crystal; space group; functional; local spin moment on V [μB]
Ru2VSi; Fm-3m; PBE+D3; 0.78